Computed values

| formula | symmetry | case | method | remark | result |
|---|---|---|---|---|---|
| tetragonal PrRhIn$_5$ | P4/mmm, tetragonal | dilute limit of Al doping | r2SCAN meta-GGA | it replaces In | heat of solution at saturation 0.72 eV; change of volume -6.1 Å³ per solute atom |
| tetragonal Fe2B | I4/mcm | dilute Mn solute | r2SCAN meta-GGA | it replaces Fe | heat of solution at saturation 0.22 eV; change of volume 1.2 Å³ per solute atom; solute moment 2.6 μB |
| hexagonal Cu$_3$Sn | P6$_3$/mmc, hexagonal | dilute limit of Si doping | r2SCAN meta-GGA | it replaces Sn | heat of solution at saturation 0.38 eV; change of volume -8.5 Å³ per solute atom |
| cubic Ti$_3$InN | Pm-3m, cubic | dilute limit of Zr doping | r2SCAN meta-GGA | it replaces Ti | heat of solution at saturation 0.34 eV; change of volume 6.4 Å³ per solute atom |